Compound, Symmetry, Theory, Result
BeHg3Te4, Amm2, mBEEF, unit cell volume (Z = 2) 501.7 Å³; volume per atom 31.36 Å³
Hg3 S2 Se2 Te2 Zn3, Cm, Stillinger-Weber (force field), unit cell volume (Z = 2) 628.7 Å³
Br1 H8 I1 Sb2, P4mm, PET-OMAD-S+D3(BJ) (machine-learned potential), unit cell volume (Z = 1) 173.3 Å³
Y2Ni4PdGa3, P-4m2, DFT-r2SCAN, unit cell volume (10 atoms) 159.3 Å³
Ac4 Ag2 Cu2 O4 S3 Se1, Fmm2, MACE-MPA-0 (machine-learned potential), unit cell volume (64 atoms) 1280 Å³; volume per atom 20.00 Å³
CaCuZnGe2, I-4m2, DFT-HSE06, unit cell volume (10 atoms) 183.7 Å³
SrSnSe3 (strontium tin selenide), P21/c, r2SCAN+rVV10, unit cell volume 564.6 Å³; number of formula units Z 4
Ti-Pd-In-Bi compound Ti2Pd2InBi, I-42d, DFT-r2SCAN, unit cell volume 488.4 Å³; number of formula units Z 4; volume per atom 20.35 Å³
YIr12B6, R-3m, DFT-r2SCAN, unit cell volume (hexagonal axes) 734.2 Å³; number of formula units Z 3
Ge1 In1 Te3, P-31m, r2SCAN+rVV10, unit cell volume 319.9 Å³; number of atoms in the cell 10
C1 Cl1 W1, Pmmn, r2SCAN+rVV10, unit cell volume (6 atoms) 100.4 Å³; volume per atom 16.74 Å³
NaAg2CeCl8 (sodium silver cerium chloride), P2/m, r2SCAN+rVV10, unit cell volume (12 atoms) 309.0 Å³
Ag3Cu3SnSb, Pmm2, DFT-PBE, unit cell volume (Z = 1) 139.3 Å³
Zr7N6 (zirconium nitride), R-3, DFT-r2SCAN, unit cell volume (hexagonal axes) 507.8 Å³; number of atoms in the cell 39
ScTaO2 (scandium tantalum oxide), R3m, DFT-PBEsol, "unit cell volume (hexagonal axes, Z = 3) 131.7 Å³; volume per atom 10.98 Å³"
Cu2AlSb (copper aluminum antimonide), Pmn21, MACE-MPA-0 (machine-learned potential), unit cell volume (Z = 2) 136.9 Å³; volume per atom 17.11 Å³